DFT results

When NO2RhF6 [P2/m] is calculated with r2SCAN+rVV10, the valence-band separation Ev1 − Ev2 within the VBM spin channel is 0.46 eV.
We ran r2SCAN+rVV10 with HSE06 band edges on Pm-3m MgAu(110) on P-43m Cu3NbS4(110) (remark: this method failed a lab check: a barrier's change between two metals on one substrate) and found that its n-type Schottky barrier is 0.89 eV and its p-type Schottky barrier is 1.69 eV.
When CeCu2Sn2 [P4/nmm] is calculated with r2SCAN, the average net Bader charge per Ce atom is 1.50 e, the average net Bader charge per Cu atom is -0.43 e and the average net Bader charge per Sn atom is -0.32 e.
When Sr3YRhO6 [R-3c] (at 300 K) is calculated with r2SCAN, the Λ_median of heat-carrying phonons is 22 nm, the median vg of heat-carrying phonons is 3.1 km s⁻¹ and the median phonon lifetime (heat-carrying modes) is 6.7 ps.
When Ni2Ti3VP6O24 [P1] is calculated with r2SCAN+U shifted to the HSE06 gap, the refractive index n (λ → ∞) is 1.89, the optical dielectric constant is 3.56, the n(589 nm) is 1.80, the long-wavelength Δn is 0.189, the optical birefringence at 589 nm is 0.159 and the E_onset (direct absorption, α = 1/μm) is 1.52 eV.
We ran r2SCAN on the N_O–F_O pair in β-Ga2O3 and found that its binding energy for (F_O-N_O) (q = +2) formed from F_O (q = +1) + N_O (q = +1) (energy cost of separating the pair) is -0.35 eV, its binding energy for (F_O-N_O) (q = +1) formed from F_O (q = +1) + N_O (q = 0) (energy cost of separating the pair) is 0.06 eV and its binding energy for (F_O-N_O) (q = 0) formed from F_O (q = +1) + N_O (q = -1) (energy cost of separating the pair) is 0.72 eV.
When TlBiCo2Cl8 [R-3] is calculated with r2SCAN+U+rVV10, the valence-band separation Ev1 − Ev2 within the VBM spin channel is 0.04 eV.
We ran r2SCAN on Pt9Sc2Ge [P4/mmm] and found that its density of electronic states at εF is 0.56 per eV per atom.
When Cu3Sb2Te3(1 0 0) [Pmmn] (slab: large) is calculated with r2SCAN, the F adsorption energy (r2SCAN) is 0.36 eV.
When SiO4S [Pmc2_1] is calculated with r2SCAN+rVV10, the mass density is 2.30 g/cm³, the energy relative to competing phases is 145 meV atom⁻¹ and the cohesive energy (E_coh) is 5.14 eV atom⁻¹.
We ran r2SCAN on Ba2InTeO6 [Fm-3m] and found that its elastic stiffness constant C11 is 246 GPa, its elastic stiffness constant C12 is 82.5 GPa and its elastic stiffness constant C44 is 74.8 GPa.
We ran r2SCAN+rVV10 on USbTe [P4/nmm] and found that its ⟨V_Bader⟩(U) is 22.6 Å3, its ⟨V_Bader⟩(Sb) is 28.6 Å3 and its ⟨V_Bader⟩(Te) is 35.2 Å3.
We ran r2SCAN on NiCuAs2 [P-3m1] and found that its ρ × λ (worst axis) is 15.3 ×10⁻¹⁶ Ω m².
We ran r2SCAN+rVV10 shifted to the HSE06 gap on C10H10N4O8U [P-1] and found that its index of refraction at 589 nm for light polarized 41° from the c-axis is 1.58, its refractive index at 589 nm in a direction 48° from the b axis is 1.84 and its refractive index at 589 nm for light polarized at 40° to a is 1.87.
When Np2MnTl2S6 [C2/m] is calculated with r2SCAN+rVV10, the shortest Mn–S distance is 2.60 Å, the shortest Np–S distance is 2.69 Å and the shortest Tl–S distance is 3.19 Å.
When PdCa2Ge [Amm2] is calculated with r2SCAN, the electric field gradient (EFG) Vzz at palladium nuclei is -15.4 ×10²¹ V/m², the EFG asymmetry parameter η at the Pd site is 0.02, the abs(CQ) for Pd is 245 MHz, the highest zero-field quadrupole resonance frequency of the Pd nuclei is 73.6 MHz, the electric field gradient (EFG) Vzz at germanium nuclei is 2.76 ×10²¹ V/m² and the EFG asymmetry parameter η at the Ge site is 0.14.
When Hf3MgP4 [P2/c] is calculated with r2SCAN, the Hf 5d orbital occupancy per atom is 3.0, the P 3p orbital occupancy per atom is 4.1 and the phosphorus 3p band centre (filled states only, Fermi level at zero) is -3.91 eV.
We ran HSE06 on C10H9N3O4 [P-1] and found that its calculated energy gap is 3.34 eV.
We ran r2SCAN on the (100) surface of RhSiTe [P21/c] (ending in Te over Rh, from the bulk band edges) and found that its surface electron affinity is 4.55 eV.
When Rh3NiRb2F12 [R-3m] is calculated with HSE06, the calculated Eg (one spin channel) is 3.75 eV.
We ran r2SCAN+rVV10 shifted to the HSE06 gap on SnPbRb2Br6 [P2_1/c] and found that its refractive index at 589 nm for light polarized at 3° to a is 2.31, its refractive index along the b axis at 589 nm is 2.31 and its refractive index (589 nm, nearly ⊥ ab plane) is 2.34.
When GaMnHf2 [P4/mmm] is calculated with r2SCAN, the reflectance at a wavelength of 450 nm is 56 %, the reflectance at a wavelength of 550 nm is 55 %, the reflectance at a wavelength of 633 nm is 56 % and the reflectance at a wavelength of 650 nm is 56 %.
We ran r2SCAN on SeO2 [P2_12_12_1] (remark: doubtful: it includes the strain energy of another functional's geometry) and found that its enthalpy of formation is -0.68 eV atom⁻¹. Measurements on SeO2 (P42/mbc) find a formation enthalpy of -53.9 kcal/mol (298 K).
When LaEr3S6 [P21/m] is calculated with r2SCAN (remark: 4f levels left out), the E_hull is 0.0 meV atom⁻¹ and the mass density is 5.89 g/cm³.
We ran r2SCAN + SOC on In3Pt12V [P4/mmm] and found that its V orbital moment for magnetization along the c axis is 0.072 Bohr magnetons and its vanadium orbital moment m_orb for S ∥ a is 0.056 Bohr magnetons.
When K2CeMnO4 [P2/m] is calculated with r2SCAN+U, the valence-band separation Ev1 − Ev2 within the VBM spin channel is 0.00 eV.
We ran r2SCAN on Ti2Pt9Ga [P4/mmm] and found that its rigidity modulus is 99.5 GPa, its Young's modulus E is 263 GPa, its lateral contraction ratio ν is 0.32, its mass density is 17.7 g/cm³, its bulk modulus is 250 GPa and its A^U is 0.23.
We ran r2SCAN+rVV10 with HSE06 band edges on the Ag_Ca defect in AgLaCaTe3 [P2_1/m] (in the growth regime where the defect forms most readily) (remark: further charges may be stable) and found that its midgap formation energy is 0.62 eV.
When the junction between Hg0.125Zn0.875Se0.0625Te0.9375 and Hg0.625Zn0.375S0.1875Te0.8125 grown on ZnTe(001) is calculated with HSE06 + SOC, the Ec(Hg0.625Zn0.375S0.1875Te0.8125) - Ec(Hg0.125Zn0.875Se0.0625Te0.9375) is -1.006 eV, the Ev(Hg0.125Zn0.875Se0.0625Te0.9375) - Ev(Hg0.625Zn0.375S0.1875Te0.8125) is -0.164 eV, the calculated energy gap of Hg0.125Zn0.875Se0.0625Te0.9375 is 1.538 eV and the calculated energy gap of Hg0.625Zn0.375S0.1875Te0.8125 is 0.368 eV.
When the 121Sb Mössbauer spectrum of La4SbAsSe2 [P2/m] is calculated with r2SCAN+rVV10, the Sb isomer shift relative to InSb is 1.17 mm/s, the quadrupolar coupling constant at the Sb nucleus is -0.70 mm/s, the electric field gradient (EFG) Vzz at antimony nuclei is 1.59 ×10²¹ V/m² and the EFG asymmetry parameter η at the Sb site is 0.30.
We ran r2SCAN on Zr2As3Se [P4mm] and found that its ε2^inter(0.5 eV) is 7.3, its ε2^inter(0.75 eV) is 8.3, its ε2^inter(1 eV) is 11, its ε2^inter(1.25 eV) is 15, its ε2^inter(1.5 eV) is 21 and its ε2^inter(2 eV) is 20.
We ran HSE06 + SOC on WZnN2 [P6_3/mmc] and found that its intrinsic σ/τ at 600 K is 0.00077 ×10¹⁸ per Ω m s and its intrinsic σ/τ at 900 K is 0.029 ×10¹⁸ per Ω m s.